## NiTeO$_{3}$ (nickel(II) tellurite) (Pnma, #62)
r²SCAN+U results
mean free path at which the normalized cumulative κ$_{ph}$ reaches 0.5 at 300 K in r²SCAN+U BTE calculations: 28.2 nm
four-phonon contribution to the total scattering rate of heat-carrying phonons at 300 K (BTE, r2SCAN+U): 4.4 %